Simulation summary

compound, space group, system, method, (0/+) defect level above the top of the valence band [eV], (0/+) defect level below the bottom of the conduction band [eV], (−/0) defect level above the top of the valence band [eV], (−/0) defect level below the bottom of the conduction band [eV]
Al1 As8 Ga7, "F-43m, no. 216", "substitutional O on the As site (O_As), Wyck. 16e, frac. coords [0.38, 0.38, 0.38]", r²SCAN with HSE06 band edges, 0.66, 0.80, 0.82, 0.64